Calculated properties

compound	space group	functional	electron population outside the atomic regions per formula unit
Ba6Pd2Ag	P-31m	r2SCAN	0.03
Y4Ag3	I4/mmm	r2SCAN	0.39
La6N5	C2/m	r2SCAN	0.22
LaY2Fe	Pnma	r2SCAN	0.03
Sc3PdO	Cmcm	r2SCAN	0.21
Sr6Si2O	P21/c	r2SCAN	0.86
YZr2Pb	Cmcm	r2SCAN	0.05
Ba6RhPdAu	P-31c	r2SCAN	0.14
Y3RhO	Cmcm	r2SCAN	0.10
Zr3N	Cmme	r2SCAN	0.11
Mg18Al11	Cm	r2SCAN	0.98
Rb8PaO6	R-3	r2SCAN+rVV10	0.11
Sc3NSe	Cmcm	r2SCAN	0.28
La12Ni6Si	Im-3	r2SCAN	0.42
Y6InS4	Cmcm	r2SCAN	0.23
Y5Pd2Sn	I4/mcm	r2SCAN	0.24
Sr3Pd6Ga2	Im-3m	r2SCAN	0.18
Ba5Sr3	Pmm2	r2SCAN	0.54
BaCa3Pt	Pm-3m	r2SCAN	0.03
Ba5Au2Sn	I4/mcm	r2SCAN	0.07